Within r2SCAN+rVV10, tetragonal MnK<sub>2</sub>GeSe<sub>4</sub> (space group I-42m) is found to have an E_above_hull of 0.0 meV atom⁻¹, a cohesive energy per atom of 3.53 eV per atom and a calculated density of 4.14 g/cc.
Within r2SCAN+rVV10, Ag3BrCl4 (space group Cc) is found to have an E_above_hull of 31 meV atom⁻¹, a cohesive energy per atom of 2.58 eV per atom and a calculated density of 4.65 g/cc.
Li6NiCo(CO3)2(PO4)2 (space group Pm, No. 6) was studied in r2SCAN+U, where its E_above_hull equals 52 meV atom⁻¹ and its calculated density equals 3.01 g/cc.
Aurivillius-phase Ta<sub>2</sub>Bi<sub>2</sub>SrO<sub>9</sub> (space group Cmc2<sub>1</sub>) was studied in r²SCAN, where its E_above_hull equals 0.0 meV atom⁻¹, its cohesive energy per atom equals 6.02 eV per atom, its calculated density equals 8.66 g/cc and its formation energy with SOC equals -2.532 eV per atom. Measurements on it find a density of 8.801 g/cm³ (from XRD lattice parameters).
Ag3(AsF6)F6 (space group P-1) was studied in r²SCAN, where its E_above_hull equals 0.0 meV atom⁻¹, its cohesive energy per atom equals 3.03 eV per atom and its calculated density equals 4.61 g/cc.
orthorhombic ordered SrBr<sub>0.5</sub>Cl<sub>1.5</sub> (space group Amm2) was studied in r2SCAN+rVV10, where its E_above_hull equals 94 meV atom⁻¹, its cohesive energy per atom equals 4.28 eV per atom and its calculated density equals 2.92 g/cc.
monoclinic FeCoLaSrO<sub>6</sub> (space group Cm) was studied in r2SCAN+U, where its E_above_hull equals 2 meV atom⁻¹ and its calculated density equals 6.37 g/cc.
Within r2SCAN+rVV10, monoclinic HgKICl<sub>2</sub> (space group P2<sub>1</sub>/m) is found to have an E_above_hull of 58 meV atom⁻¹, a cohesive energy per atom of 2.38 eV per atom, a calculated density of 4.24 g/cc and a formation energy with SOC of -1.225 eV per atom.
Within r2SCAN+U, trigonal V<sub>2</sub>NbFrO<sub>8</sub> (space group P-3m1) is found to have an E_above_hull of 0.0 meV atom⁻¹, a calculated density of 3.95 g/cc and a formation energy with SOC of -2.593 eV per atom.
triclinic C<sub>29</sub>H<sub>29</sub>NO<sub>8</sub>S<sub>2</sub> (space group P1) was studied in r2SCAN+rVV10, where its E_above_hull equals 226 meV atom⁻¹, its cohesive energy per atom equals 4.93 eV per atom and its calculated density equals 1.44 g/cc.
Within r2SCAN+rVV10, CdCaRb2Sb2 (space group Ibam) is found to have an E_above_hull of 0.0 meV atom⁻¹, a cohesive energy per atom of 2.56 eV per atom, a calculated density of 4.28 g/cc and a formation energy with SOC of -0.756 eV per atom.
Within r2SCAN+U, TlCdCrF6 (space group Imma) is found to have an E_above_hull of 29 meV atom⁻¹, a calculated density of 5.78 g/cc and a formation energy with SOC of -2.601 eV per atom.